Calculated properties

monoclinic AlGa2Ca8 [C2/m] by r²SCAN => average net Bader charge per Ca atom 1.18 e, average net Bader charge per Ga atom -3.07 e, average net Bader charge per Al atom -3.30 e
rhombohedral Bi2Ge2Te5 [R3m] by r2SCAN+rVV10 (remark: without LO-TO splitting) => highest optical phonon frequency at Γ 183 1/cm
monolayer PtTe2 in contact with Rh (111) by r2SCAN+rVV10 => work of adhesion W_adh for rigid separation 2.040 J m-2, vertical distance between the monolayer and the surface 2.34 Å, work function Φ of the contact 5.276 eV, vacuum level shift on adding the 2D layer -0.501 eV
monoclinic ZnPt2Si2 [C2/m] by r²SCAN => cell volume per atom 16.1 Å3/atom